Formula; Space group; Case; Theory; Result; experimental value
Mg2HgZnS4; P-4m2; -; DFT-PBEsol; "softest optical mode frequency at q = 0 (negative if unstable) 32.16 cm^-1; relative permittivity εr (electronic contribution, averaged over directions) 5.677; orientationally averaged refractive index in the long-wavelength limit 2.383"; -
tetragonal Al2PtIr2FeTi2; P-4m2; -; DFT-r2SCAN; softest optical mode frequency at q = 0 (negative if unstable) 97.38 cm^-1; -
trigonal Ni4Co5Rh; P3m1; -2.25% equibiaxial strain in (0001); DFT-PBEsol; relative change in the (0001) interplanar spacing 1.421 %; -
rhombohedral Sn4Cu2Au; R-3m; -; DFT-PBEsol; DOS within ~0.2 eV of EF 0.395 states/eV per atom; -
monoclinic Pb5Se7; C2/m; using the Sn5Se7 cell parameters; SOGGA11; DOS within ~0.4 eV of EF 0.403 states/eV per atom; -
hexagonal ordered Ba0.25Ca0.75Te; P63/mmc; -; r²SCAN+rVV10; "distance to the convex hull 31 meV/atom; cohesive energy Ec 4.30 eV/atom; crystallographic density Dx 4.63 g/cm^3; DFT+SOC formation energy -1.934 eV/atom"; -
orthorhombic SnIr6Hf; Amm2; -; DFT-PBEsol; calculated Eg 0.0 eV; -
rhombohedral CrV3Ta2; R-3m; -; DFT-r2SCAN; "5d-projected electron count per Ta site in the occupied bands 4.0; EF-referenced center of mass of the occupied Ta 5d partial DOS -1.56 eV; 3d-projected electron count per V site in the occupied bands 4.0; EF-referenced center of mass of the occupied V 3d partial DOS -1.32 eV; 3d-projected electron count per Cr site in the occupied bands 5.3; EF-referenced center of mass of the occupied Cr 3d partial DOS -1.38 eV"; -
Ba3WO6; R-3; -; DFT-r2SCAN; mean atomic volume 18 Å3/atom; -
triclinic Li2Rb2SiO4; P-1; Si_Li, 2i Wyckoff site with reduced coordinates (0.43, 0.19, 0.44); DFT-HSE06; "charge-state transition level (3+/+) referenced to the VBM 2.52 eV; charge-state transition level (3+/+) under the CBM 3.21 eV"; -
LaGaO3/La0.5Bi0.5GaO3 heterojunction (substrate: La0.5Y0.5ScO3(001)); -; -; a dielectric-dependent hybrid + spin-orbit coupling; "VBO (first layer relative to the second layer) -0.641 eV; calculated Eg(first layer) 5.439 eV; calculated Eg(second layer) 4.117 eV"; -
monoclinic Sn2InNaBr8; P2/m; -; r²SCAN+rVV10; "hole effective mass at 18° from [101] 0.35 m₀; hole effective mass at 22° from [10−1] 1.4 m₀; b-axis hole effective mass 3.3 m₀"; -
rhombohedral ordered Mg0.25Cd0.5Zn0.25Te; R3m; -; DFT-HSE06; softest optical mode frequency at q = 0 (negative if unstable) 26.66 cm^-1; -
BaCuCrTe3; P21/m; -; r²SCAN+rVV10; "mean phonon frequency ⟨ω⟩ for Ba atoms 82 cm^-1; mean phonon frequency ⟨ω⟩ for Cu atoms 113 cm^-1; mean phonon frequency ⟨ω⟩ for Cr atoms 192 cm^-1; mean phonon frequency ⟨ω⟩ for Te atoms 105 cm^-1"; -
monoclinic SnInSr2; P21/m; -; DFT-r2SCAN; C46 2.5 GPa; -
calomel (mercury monochloride); -; -; MS2; ΔHf -0.6 eV/atom; formation enthalpy -265.22 kJ/mol for Hg2Cl2 (298 K)